DFT results

When CaZn5O6 in P31m, #157 is calculated with PET-MAD-S 1.6+D3(BJ) (machine-learned potential), the volume per atom is 12.4 Å³/atom.

We ran DFT-r2SCAN on Na2AgPS4 in P2_1, #4 and found that its volume per atom is 21.8 Å³/atom.

We ran HSE06+D3(BJ) on UAs2O6 in C2/m, #12 and found that its volume per atom is 13.6 Å³/atom.

When Mg2Zn3O5 in I-4m2, #119 is calculated with DFT (LDA), the volume per atom is 11.5 Å³/atom.

We ran HISS on ScNi4Cu in F-43m, #216 and found that its volume per atom is 12.2 Å³/atom.

We ran DFT-PBEsol on TaWNb2C4 in P3m1 and found that its volume per atom is 11.0 Å³/atom.

When MgPdO3 in P6_3/mmc, #194 is calculated with DFT-HSE06, the volume per atom is 15.5 Å³/atom.

When MgCd2SbClI2 in Pm is calculated with MACE-MPA-0 (machine-learned potential), the volume per atom is 39.2 Å³/atom.

When BaAg2Zn in R-3m, #166 is calculated with LAK, the volume per atom is 28.6 Å³/atom.

We ran DFT-r2SCAN on La2SH4 in R-3m and found that its volume per atom is 14.7 Å³/atom.

We ran DFT-r2SCAN on Pt4In7Sn in P-43m, #215 and found that its volume per atom is 22.0 Å³/atom.

We ran optPBE-vdW on W2SnSe5Te in Cm and found that its volume per atom is 25.2 Å³/atom.